Simulation summary

1. Ge2TeBr2 [R-3m, #166]: r²SCAN+rVV10 total magnetization per formula unit 0.00 μ_B